Compound & Symmetry & System & Theory & Result \\
\hline
HgCu$_{2}$SiSeS$_{3}$ & #8 & at 300 kelvin & r²SCAN & frequency below which heat is carried in 100 nm grains (50%) 38 cm-1; frequency below which heat is carried in 100 nm grains (90%) 94 cm-1 \\
ZrHfS$_{6}$ & #6 & at 600 kelvin & r²SCAN+rVV10 & frequency below which heat is carried in 100 nm grains (50%) 68 cm-1; frequency below which heat is carried in 100 nm grains (90%) 165 cm-1 \\
ZnHgTe$_{2}$ & #115 & at 300 kelvin & r²SCAN+rVV10 & frequency below which heat is carried in 100 nm grains (50%) 41 cm-1; frequency below which heat is carried in 100 nm grains (90%) 83 cm-1 \\
CrY$_{2}$O$_{6}$ & #15 & at 300 kelvin & r²SCAN & frequency below which heat is carried in 100 nm grains (50%) 82 cm-1; frequency below which heat is carried in 100 nm grains (90%) 409 cm-1 \\
HfZrO4 & I41md & at 300 K & r²SCAN & frequency below which heat is carried in 100 nm grains (50%) 108 cm-1; frequency below which heat is carried in 100 nm grains (90%) 279 cm-1 \\
angelellite (Fe4O3(AsO4)2) & P-1 & at 300 K & r²SCAN+U & frequency below which heat is carried in 100 nm grains (50%) 85 cm-1; frequency below which heat is carried in 100 nm grains (90%) 227 cm-1 \\
Ni$_{9}$ZnO$_{10}$ & #2 & at 300 kelvin & r²SCAN+U & frequency below which heat is carried in 100 nm grains (50%) 123 cm-1; frequency below which heat is carried in 100 nm grains (90%) 284 cm-1 \\
SnHfS$_{3}$ & #62 & at 300 kelvin & r²SCAN+rVV10 & frequency below which heat is carried in 100 nm grains (50%) 60 cm-1; frequency below which heat is carried in 100 nm grains (90%) 123 cm-1 \\
RbLi2Ga2(BO3)3 & P2/c, #13 & for T = 600 K & r²SCAN & frequency below which heat is carried in 100 nm grains (90%) 262 cm-1 \\
Bi$_{2}$LaLi$_{3}$ & #164 & at 600 kelvin & r²SCAN & frequency below which heat is carried in 100 nm grains (50%) 43 cm-1; frequency below which heat is carried in 100 nm grains (90%) 76 cm-1 \\
VCuO$_{3}$F & #2 & at 600 kelvin & r²SCAN & frequency below which heat is carried in 100 nm grains (50%) 107 cm-1; frequency below which heat is carried in 100 nm grains (90%) 448 cm-1 \\
CrNdS$_{3}$ & #62 & at 300 kelvin & r²SCAN & frequency below which heat is carried in 100 nm grains (50%) 84 cm-1; frequency below which heat is carried in 100 nm grains (90%) 209 cm-1 \\